Crystal; Symmetry; Theory; Result
thallium manganese gold bromide Tl2MnAuBr6; #1; HSE; sizes of the largest moments within atomic spheres (Mn) 4.01 μB
K4Cu3(HAsO4)2(AsO4)2; #14; HSE; sizes of the largest moments within atomic spheres (Cu) 0.77 μB